Q: What does r2SCAN+U give for YMnInO5 (space group Cm)?
A: The unit cell volume is 756.5 Å³, the number of atoms in the cell is 64 and the volume per atom is 11.82 Å³.

Q: What does HSE06 give for Sr6ZrO8 (space group Fm-3m)?
A: The unit cell volume (60 atoms) is 1039 Å³.

Task: estimate the r2SCAN+rVV10 result for MnGaSi (space group I4/mmm).
Answer: unit cell volume 157.3 Å³ and number of formula units Z 4

Q: What does PBE give for cubic BN?
A: The unit cell volume is 47.66 Å³ and the number of formula units Z is 4.